With r2SCAN+rVV10, we obtain for orthorhombic Sn2SeS3 (Pmn2_1, #31) a ratio of bulk to shear moduli (K/G) of 1.58, a speed of longitudinal sound waves of 3.64 km/s, a sound velocity vT (shear mode) of 2.13 km/s, a Debye velocity of 2.36 km/s, a Debye temperature of 244 K and a κL,min of 0.53 W/(m·K).

Calculations on RbCsHg2As2 (P-3m1) with r2SCAN meta-GGA yield a softest optical mode frequency at q = 0 (negative if unstable) of 30.98 cm^-1.